First-principles data

Q: What does r2SCAN+U give for Li2FeO4 (Pmn2_1)?
A: The magnetic moment per formula unit is 2.00 μB.

Q: What does r²SCAN give for Mg5Te4S (Immm)?
A: The magnetic moment per formula unit is 0.00 μB.

Q: What does r²SCAN give for Sr8RuIrO12 (R-3) (remark: another spin order may be lower)?
A: The magnetic moment per formula unit is 2.99 μB.

Task: estimate the r²SCAN result for titanium oxyfluoride (TiOF2) (C2).
Answer: magnetic moment per formula unit 0.00 μB

Task: estimate the r²SCAN result for CoIn2Te4 (Cm) (remark: the magnetic order is undecided).
Answer: magnetic moment per formula unit 1.00 μB

Task: estimate the r²SCAN result for LaAgSe2 (P2_1/c).
Answer: magnetic moment per formula unit 0.00 μB

Q: What does LDA (VWN) give for Heusler MnPd2Sb (Fm-3m)?
A: The magnetic moment per formula unit is 4.20 μB.

Q: What does r²SCAN give for K2BaSnTe4 (I-42m)?
A: The magnetic moment per formula unit is 0.00 μB.

Task: estimate the rSCAN result for Ta3Mn3Al2 (R3m) (remark: another spin order may be lower).
Answer: magnetic moment per formula unit 6.37 μB

Task: estimate the PBE result for Ti2Fe3Ga (P6_3/mmc) (remark: doubtful).
Answer: magnetic moment per formula unit 3.25 μB

Q: What does r²SCAN give for W2Pb (I4/mmm)?
A: The magnetic moment per formula unit is 0.00 μB.

Q: What does AM05 give for FePtNi2 (Pmma) (remark: another spin order may be lower)?
A: The magnetic moment per formula unit is 4.70 μB.

Task: estimate the PBE result for DyPtSi (P63/mmc) (remark: 4f moments left out).
Answer: magnetic moment per formula unit 0.00 μB

Task: estimate the HISS result for Ni2Mn (P-3m1) (remark: not the ground state).
Answer: magnetic moment per formula unit 5.19 μB

Task: estimate the r²SCAN result for L12 PdAu3 (Pm-3m).
Answer: magnetic moment per formula unit 0.00 μB

Q: What does LDA give for Hf3VCN3 (Pmmm) (remark: doubtful; another spin order may be lower)?
A: The magnetic moment per formula unit is 1.34 μB.